Simulation summary

- BaGd2ZnO5 (Pnma): revPBE+D3 unit cell volume (Z = 4) 513.7 Å³
- ScZrIrAg (F-43m, cubic): r²SCAN+SOC unit cell volume (16 atoms) 294.8 Å³, volume per atom 18.43 Å³
- CaRh6Si3As (P-6m2, hexagonal): DFT-r2SCAN unit cell volume (11 atoms) 161.7 Å³
- ordered Ge0.5Sn0.5O2 (P2_1/c, monoclinic): SevenNet-l3i5+D3(BJ) (machine-learned potential) unit cell volume (12 atoms) 131.3 Å³
- Li2SnSe2Cl2 (R-3m): DFT-r2SCAN unit cell volume (hexagonal axes, 21 atoms) 541.6 Å³
- CaMg5Bi3 (P2/m, monoclinic): DFT-r2SCAN unit cell volume (72 atoms) 2050 Å³, volume per atom 28.47 Å³
- ordered Ba0.5Sr0.5MnSnSb (Amm2, orthorhombic): HISS unit cell volume (16 atoms) 485.3 Å³
- Sc2TiSiO7 (Cm, monoclinic): DFT-r2SCAN unit cell volume 269.7 Å³, number of atoms in the cell 22, volume per atom 12.26 Å³
- C18H12IN3O3 (P-1, triclinic): r²SCAN+D3(BJ)-ATM unit cell volume 781.3 Å³, number of atoms in the cell 74
- Ta2CoAl3 (R-3m): DFT-HSE06 unit cell volume (hexagonal axes) 260.6 Å³, number of formula units Z 3
- LaNi2Si2 (I4/mmm, tetragonal): DFT (LDA) unit cell volume 155.2 Å³, number of formula units Z 2, volume per atom 15.52 Å³
- Co2AgCu (P-6m2, hexagonal): DFT-PBEsol unit cell volume (Z = 1) 49.53 Å³
- KYO2 (P6_3/mmc, hexagonal): DFT-HSE06 unit cell volume (8 atoms) 128.2 Å³
- Zr2Ag (I4/mmm): DFT-PBE unit cell volume (Z = 2) 128.9 Å³
- CdCu5 (P6/mmm, hexagonal): DFT-PBEsol unit cell volume 81.42 Å³, number of atoms in the cell 6, volume per atom 13.57 Å³
- Ba2GaTe4 (P21/m): DFT-r2SCAN unit cell volume 523.5 Å³, number of atoms in the cell 14
- Zr2N2BrI (Pmm2, orthorhombic): PET-OMAD-S+D3(BJ) (machine-learned potential) unit cell volume 127.6 Å³, number of formula units Z 1
- WTiCSi (R3m, rhombohedral): MACE-MPA-0 (machine-learned potential) unit cell volume (hexagonal axes) 154.4 Å³, number of atoms in the cell 12
- KAu4In6 (P-6m2, hexagonal): DFT (LDA) unit cell volume 242.7 Å³, number of atoms in the cell 11, volume per atom 22.07 Å³
- Cs3Rh2Se4 (C2/c): DFT-r2SCAN unit cell volume 1203 Å³, number of formula units Z 4
- TbCu3Fe4O12 (Im-3): r²SCAN+U unit cell volume 399.6 Å³, number of atoms in the cell 40
- Y2PBr2 (P-3m1, trigonal): r²SCAN+rVV10 unit cell volume (5 atoms) 134.9 Å³
- TiO2 (Fd-3m, cubic): MACE-MPA-0 (machine-learned potential) unit cell volume (24 atoms) 596.9 Å³
- Ag15HgCd8Ge7BSe32 (P1, triclinic): HSEsol unit cell volume 1629 Å³, number of formula units Z 1